| crystal | symmetry | case | theory | remark | result | experiment |
|---|---|---|---|---|---|---|
| monoclinic Sc₆CP₂Se₃ | C2/m, monoclinic | - | DFT (r2SCAN) | - | Bader partial charge averaged over Sc sites 1.69 e; Bader partial charge averaged over C sites -2.27 e; Bader partial charge averaged over P sites -1.86 e; Bader partial charge averaged over Se sites -1.38 e | - |
| monoclinic Mn₂CoS₂O₄ | Cm, monoclinic | - | HSE12s | - | net spin moment 0.6 μ_B/atom | - |
| In2HfF11 | Ibam | - | DFT (r2SCAN) | - | electric field gradient V_zz at In -6.22 ×10²¹ V/m²; η_Q(In) 0.68; absolute value of the nuclear quadrupole coupling constant of indium 116 MHz; highest ν_NQR(In) 18.6 MHz; electric field gradient V_zz at Hf 16.7 ×10²¹ V/m²; η_Q(Hf) 0.58 | - |
| tetragonal Ca(BF₄)₂ | P4/nnc, tetragonal | - | DFT (r2SCAN) | - | shear elastic modulus 18 GPa; elastic modulus 44 GPa | - |
| rhombohedral BaSiH₆ | R3̄m, rhombohedral | - | DFT (r2SCAN) | - | electric field gradient V_zz at H 0.99 ×10²¹ V/m²; η_Q(H) 0.26; absolute value of the nuclear quadrupole coupling constant of hydrogen 0.069 MHz; highest ν_NQR(H) 0.056 MHz | - |
| triclinic CdGaAlSSe₃ | P1, triclinic | (001)-plane biaxial strain: -2% | DFT (PBEsol) | without LO-TO splitting | highest phonon wavenumber at q = 0 (without LO–TO splitting) 418 1/cm | - |
| hexagonal La₃MnBi₅ | P6₃/mcm, hexagonal | - | r²SCAN+DMFT at 600 K with a fixed double counting | - | proportion of states on the magnetic ions at the poorer edge of the DMFT band gap, defined as 0 if the gap is absent or set by a broad band 0.00 %; DMFT average long-lived local moment per Mn atom 3.72 μ_B | - |
| Sr5Ta4O15 | P-3m1 | - | r²SCAN+rVV10 | - | cell volume per atom 13 Å³ per atom | - |
| orthorhombic Ba₂TiO₄ | Fmm2, orthorhombic | - | DFT (PBEsol) | - | formation enthalpy -3.1 eV/atom | Ba2TiO4 (P21/c): formation enthalpy = -538 kcal/mol (298 K) |
| Ibam SiS2(110) on Fd-3m Ge(100), fit 2 | - | - | r²SCAN+rVV10 with HSE06 band edges | - | valence band offset (SiS₂ relative to Ge) -2.96 eV; conduction band offset (SiS₂ relative to Ge) 0.248 eV | - |
| cubic PdAs₂ (110) contact to rhombohedral NaInSe₂ (101̄4) | - | - | r²SCAN+rVV10 with HSE06 band edges | this method failed a lab check: a barrier's change between two metals on one substrate | Schottky barrier to the conduction band 0.192 eV; Schottky barrier to the valence band 1.59 eV | - |
| trigonal Li₁₈BeZn₅P₃ | P31m, trigonal | - | DFT (PBEsol) | - | theoretical density 2.54 g cm⁻³; energy above the convex hull of competing phases 28 meV atom⁻¹; density of states at the Fermi energy 0.16 per eV per atom | - |